DFT-r2SCAN gives rhombohedral FrK2Hg3Sb2 (#166) a unit cell volume (hexagonal axes) of 838.9 Å³ and a number of formula units Z of 3.
DFT-r2SCAN gives hexagonal TaIrAl (#189) a unit cell volume (9 atoms) of 139.7 Å³.
DFT-PBEsol predicts that triclinic AuAg4Sn (#2) has a unit cell volume (6 atoms) of 106.0 Å³.
Stillinger-Weber (force field) gives triclinic CdZn2HgS3Se (#1) a unit cell volume of 368.0 Å³ and a number of formula units Z of 2.
DFT-PBE gives tetragonal HfSiC2 (#115) a unit cell volume (4 atoms) of 52.92 Å³ and a volume per atom of 13.23 Å³.
DFT-r2SCAN predicts that orthorhombic TaRuSi (#62) has a unit cell volume (12 atoms) of 175.0 Å³.
PET-OMat-S (machine-learned potential) predicts that tetragonal ScGaN2 (#129) has a unit cell volume of 86.16 Å³ and a number of formula units Z of 2.
MS2 gives Bi7O5F11 (C2) a unit cell volume (Z = 2) of 681.7 Å³.
DFT-r2SCAN gives triclinic Ba3Hf3Sb2P4 (#2) a unit cell volume (Z = 1) of 324.9 Å³ and a volume per atom of 27.08 Å³.
EAM (force field) gives monoclinic FeCoNi (#10) a unit cell volume (6 atoms) of 67.24 Å³.
r²SCAN+rVV10 predicts that monoclinic C5H10N2O5 (#15) has a unit cell volume of 739.2 Å³, a number of atoms in the cell of 88 and a volume per atom of 8.400 Å³.
DFT-r2SCAN gives triclinic La3YCu4S4Te4 (#1) a unit cell volume (Z = 1) of 372.0 Å³.
DFT-PBE gives hexagonal Tb8FeAl3 (#186) a unit cell volume (Z = 2) of 622.1 Å³.
DFT-PBEsol predicts that tetragonal Mg2CuGaTe4 (#121) has a unit cell volume (16 atoms) of 479.9 Å³.
r²SCAN+rVV10 gives tetragonal SnSF2 (#119) a unit cell volume of 293.9 Å³, a number of formula units Z of 4 and a volume per atom of 18.37 Å³.
DFT-HSE06 predicts that orthorhombic CdZnSe2 (#33) has a unit cell volume (16 atoms) of 414.4 Å³.
LDA+U predicts that tetragonal Nb4Co4Ga2BiSb (#82) has a unit cell volume of 378.0 Å³ and a number of atoms in the cell of 24.
rev-vdW-DF2 predicts that monoclinic Sb3AsSe8 (#8) has a unit cell volume of 633.9 Å³ and a number of atoms in the cell of 24.
r²SCAN+rVV10 gives LiAsSe2 (Cc) a unit cell volume of 351.0 Å³ and a number of atoms in the cell of 16.
DFT (LDA) gives IrHf2NbO8 (Cmm2) a unit cell volume of 278.0 Å³ and a number of formula units Z of 2.
DFT-r2SCAN predicts that orthorhombic Ti6RhGa5 (#71) has a unit cell volume (Z = 2) of 368.9 Å³.
SevenNet-l3i5+D3(BJ) (machine-learned potential) gives trigonal HfSSe (#164) a unit cell volume (Z = 4) of 275.5 Å³ and a volume per atom of 22.96 Å³.
r²SCAN+SOC predicts that tetragonal Pt5Au (#123) has a unit cell volume (6 atoms) of 93.78 Å³ and a volume per atom of 15.63 Å³.
DFT-r2SCAN gives tetragonal SrYScO4 (#91) a unit cell volume of 430.1 Å³ and a number of atoms in the cell of 28.
DFT (LDA) predicts that orthorhombic CrAl2Ga2 (#69) has a unit cell volume of 343.9 Å³ and a number of formula units Z of 4.
MS-B86bl predicts that cubic LiYAuAl (#216) has a unit cell volume (16 atoms) of 297.3 Å³ and a volume per atom of 18.58 Å³.
r²SCAN+rVV10 predicts that Na3TaSe2S2 (Fmm2) has a unit cell volume of 768.3 Å³ and a number of atoms in the cell of 32.
PET-OMAD-S (machine-learned potential) predicts that tetragonal SrLaCu2In12 (#139) has a unit cell volume of 798.3 Å³, a number of atoms in the cell of 32 and a volume per atom of 24.95 Å³.
DFT-r2SCAN gives tetragonal PdAu2Ga6 (#139) a unit cell volume (Z = 2) of 331.2 Å³.
DFT-HSE06 predicts that Ta2Nb3Pd (Cmmm) has a unit cell volume (12 atoms) of 208.3 Å³.
DFT-r2SCAN gives tetragonal HfPtZnCu (#119) a unit cell volume (8 atoms) of 123.1 Å³.
DFT-r2SCAN gives orthorhombic Sr3Ge5 (#63) a unit cell volume (Z = 4) of 824.0 Å³.